## trigonal Ag<sub>12</sub>Ga<sub>7</sub>Mg<sub>2</sub> (P-3)
r2SCAN meta-GGA results
convex hull distance ΔE<sub>hull</sub>: 13 meV/atom
E<sub>coh</sub>: 2.79 eV per atom
DOS(E<sub>F</sub>): 0.30 per eV per atom
Sommerfeld constant without mass enhancement: 15.1 mJ/(mol K²)
density: 8.44 g/cm^3

## orthorhombic RhRu<sub>3</sub> (Pmm2)
r2SCAN meta-GGA results
convex hull distance ΔE<sub>hull</sub>: 16 meV/atom
E<sub>coh</sub>: 6.07 eV per atom
DOS(E<sub>F</sub>): 0.86 per eV per atom
Sommerfeld constant without mass enhancement: 8.16 mJ/(mol K²)
density: 12.46 g/cm^3

## hexagonal Ga<sub>3</sub>IrNb<sub>2</sub> (P6<sub>3</sub>/mmc)
r2SCAN meta-GGA results
convex hull distance ΔE<sub>hull</sub>: 0.0 meV/atom
E<sub>coh</sub>: 5.26 eV per atom
DOS(E<sub>F</sub>): 0.40 per eV per atom
Sommerfeld constant without mass enhancement: 5.64 mJ/(mol K²)
density: 10.61 g/cm^3
formation energy per atom including spin-orbit coupling: -0.510 eV per atom

## tetragonal Co<sub>4</sub>Ge<sub>3</sub>InY<sub>2</sub> (P-4m2)
r2SCAN meta-GGA results
convex hull distance ΔE<sub>hull</sub>: 140 meV/atom
E<sub>coh</sub>: 4.49 eV per atom
DOS(E<sub>F</sub>): 0.55 per eV per atom
Sommerfeld constant without mass enhancement: 12.9 mJ/(mol K²)
density: 7.48 g/cm^3

## orthorhombic InScZr<sub>3</sub> (Cmcm)
r2SCAN meta-GGA results
convex hull distance ΔE<sub>hull</sub>: 114 meV/atom
E<sub>coh</sub>: 4.85 eV per atom
DOS(E<sub>F</sub>): 1.08 per eV per atom
Sommerfeld constant without mass enhancement: 12.70 mJ/(mol K²)
density: 6.27 g/cm^3

## hexagonal HgSe<sub>2</sub>V (P6<sub>3</sub>/mmc)
r2SCAN+rVV10 results
convex hull distance ΔE<sub>hull</sub>: 80 meV/atom
E<sub>coh</sub>: 3.39 eV per atom
DOS(E<sub>F</sub>): 0.24 per eV per atom
Sommerfeld constant without mass enhancement: 2.24 mJ/(mol K²)
density: 7.60 g/cm^3
formation energy per atom including spin-orbit coupling: -0.604 eV per atom

## LaHfTiIr2 (I-4m2)
r2SCAN meta-GGA results
convex hull distance ΔE<sub>hull</sub>: 20 meV/atom
E<sub>coh</sub>: 6.71 eV per atom
DOS(E<sub>F</sub>): 0.92 per eV per atom
Sommerfeld constant without mass enhancement: 10.80 mJ/(mol K²)
density: 11.7 g/cm^3
formation energy per atom including spin-orbit coupling: -0.873 eV per atom

## trigonal BiNb<sub>6</sub>S<sub>8</sub> (P-3)
r2SCAN meta-GGA results
convex hull distance ΔE<sub>hull</sub>: 84 meV/atom
E<sub>coh</sub>: 5.43 eV per atom
DOS(E<sub>F</sub>): 0.33 per eV per atom
Sommerfeld constant without mass enhancement: 11.6 mJ/(mol K²)
density: 6.21 g/cm^3
formation energy per atom including spin-orbit coupling: -1.164 eV per atom

## tetragonal Au<sub>5</sub>Fr<sub>8</sub>S (I-4)
r2SCAN meta-GGA results
convex hull distance ΔE<sub>hull</sub>: 17 meV/atom
DOS(E<sub>F</sub>): 0.64 per eV per atom
Sommerfeld constant without mass enhancement: 21.0 mJ/(mol K²)
density: 7.23 g/cm^3
formation energy per atom including spin-orbit coupling: -0.425 eV per atom

## tetragonal Ir<sub>4</sub>Y<sub>5</sub>Zn (P4/mmm)
r2SCAN meta-GGA results
convex hull distance ΔE<sub>hull</sub>: 54 meV/atom
E<sub>coh</sub>: 5.85 eV per atom
DOS(E<sub>F</sub>): 0.33 per eV per atom
Sommerfeld constant without mass enhancement: 7.8 mJ/(mol K²)
density: 10.38 g/cm^3
formation energy per atom including spin-orbit coupling: -0.769 eV per atom

## trigonal C<sub>2</sub>NbP<sub>2</sub>Ti<sub>3</sub> (P3m1)
r2SCAN meta-GGA results
convex hull distance ΔE<sub>hull</sub>: 8 meV/atom
E<sub>coh</sub>: 6.40 eV per atom
DOS(E<sub>F</sub>): 0.40 per eV per atom
Sommerfeld constant without mass enhancement: 7.44 mJ/(mol K²)
density: 5.21 g/cm^3

## orthorhombic InNb<sub>2</sub>Ta (Cmmm)
r2SCAN meta-GGA results
convex hull distance ΔE<sub>hull</sub>: 52 meV/atom
E<sub>coh</sub>: 5.83 eV per atom
DOS(E<sub>F</sub>): 0.83 per eV per atom
Sommerfeld constant without mass enhancement: 7.80 mJ/(mol K²)
density: 10.6 g/cm^3
formation energy per atom including spin-orbit coupling: -0.025 eV per atom

## Cu3Zn (Imm2)
r2SCAN meta-GGA results
convex hull distance ΔE<sub>hull</sub>: 15 meV/atom
E<sub>coh</sub>: 3.35 eV per atom
DOS(E<sub>F</sub>): 0.26 per eV per atom
Sommerfeld constant without mass enhancement: 2.40 mJ/(mol K²)
density: 8.93 g/cm^3

## hexagonal SeY<sub>8</sub> (P-62m)
r2SCAN meta-GGA results
convex hull distance ΔE<sub>hull</sub>: 43 meV/atom
E<sub>coh</sub>: 4.35 eV per atom
DOS(E<sub>F</sub>): 0.76 per eV per atom
Sommerfeld constant without mass enhancement: 16.11 mJ/(mol K²)
density: 4.71 g/cm^3

## orthorhombic AsTeV (Immm)
r2SCAN meta-GGA results
convex hull distance ΔE<sub>hull</sub>: 144 meV/atom
E<sub>coh</sub>: 3.62 eV per atom
DOS(E<sub>F</sub>): 0.31 per eV per atom
Sommerfeld constant without mass enhancement: 2.19 mJ/(mol K²)
density: 7.02 g/cm^3
formation energy per atom including spin-orbit coupling: -0.343 eV per atom

## Ta14WRu (Cmmm)
r2SCAN meta-GGA results
convex hull distance ΔE<sub>hull</sub>: 16 meV/atom
E<sub>coh</sub>: 7.94 eV per atom
DOS(E<sub>F</sub>): 0.93 per eV per atom
Sommerfeld constant without mass enhancement: 35.0 mJ/(mol K²)
density: 16.67 g/cm^3
formation energy per atom including spin-orbit coupling: -0.092 eV per atom

## monoclinic Ag<sub>5</sub>Ba<sub>4</sub>Rh<sub>2</sub> (P2/m)
r2SCAN meta-GGA results
convex hull distance ΔE<sub>hull</sub>: 96 meV/atom
E<sub>coh</sub>: 3.20 eV per atom
DOS(E<sub>F</sub>): 0.55 per eV per atom
Sommerfeld constant without mass enhancement: 14.3 mJ/(mol K²)
density: 7.00 g/cm^3

## tetragonal Ca<sub>2</sub>Ga<sub>3</sub>InPt<sub>4</sub> (P-4m2)
r2SCAN meta-GGA results
convex hull distance ΔE<sub>hull</sub>: 20 meV/atom
E<sub>coh</sub>: 4.69 eV per atom
DOS(E<sub>F</sub>): 0.43 per eV per atom
Sommerfeld constant without mass enhancement: 10.2 mJ/(mol K²)
density: 10.18 g/cm^3
formation energy per atom including spin-orbit coupling: -0.881 eV per atom

## ZrMn2Pd8 (C2/m)
r2SCAN meta-GGA results
convex hull distance ΔE<sub>hull</sub>: 47 meV/atom
E<sub>coh</sub>: 4.61 eV per atom
DOS(E<sub>F</sub>): 0.42 per eV per atom
Sommerfeld constant without mass enhancement: 11.0 mJ/(mol K²)
density: 10.34 g/cm^3

## orthorhombic In<sub>4</sub>PtYb (Cmcm)
r2SCAN meta-GGA results
convex hull distance ΔE<sub>hull</sub>: 13 meV/atom
E<sub>coh</sub>: 3.48 eV per atom
DOS(E<sub>F</sub>): 0.46 per eV per atom
Sommerfeld constant without mass enhancement: 6.54 mJ/(mol K²)
density: 9.86 g/cm^3
formation energy per atom including spin-orbit coupling: -0.591 eV per atom

## tetragonal CaLa<sub>4</sub>Zn (P4/mmm)
r2SCAN meta-GGA results
convex hull distance ΔE<sub>hull</sub>: 29 meV/atom
E<sub>coh</sub>: 3.31 eV per atom
DOS(E<sub>F</sub>): 1.11 per eV per atom
Sommerfeld constant without mass enhancement: 15.66 mJ/(mol K²)
density: 5.17 g/cm^3

## IrSnGe (F-43m)
r2SCAN meta-GGA results
convex hull distance ΔE<sub>hull</sub>: 81 meV/atom
E<sub>coh</sub>: 4.96 eV per atom
DOS(E<sub>F</sub>): 0.44 per eV per atom
Sommerfeld constant without mass enhancement: 3.09 mJ/(mol K²)
density: 10.88 g/cm^3
formation energy per atom including spin-orbit coupling: -0.190 eV per atom

## monoclinic Cl<sub>3</sub>La<sub>3</sub>Os (P2<sub>1</sub>/m)
r2SCAN+rVV10 results
convex hull distance ΔE<sub>hull</sub>: 0.0 meV/atom
E<sub>coh</sub>: 5.37 eV per atom
DOS(E<sub>F</sub>): 0.12 per eV per atom
Sommerfeld constant without mass enhancement: 1.89 mJ/(mol K²)
density: 5.54 g/cm^3
formation energy per atom including spin-orbit coupling: -1.751 eV per atom

## monoclinic Ca<sub>8</sub>Mg<sub>2</sub>Pt (C2/m)
r2SCAN meta-GGA results
convex hull distance ΔE<sub>hull</sub>: 59 meV/atom
E<sub>coh</sub>: 2.56 eV per atom
DOS(E<sub>F</sub>): 1.01 per eV per atom
Sommerfeld constant without mass enhancement: 26.2 mJ/(mol K²)
density: 2.50 g/cm^3
formation energy per atom including spin-orbit coupling: -0.206 eV per atom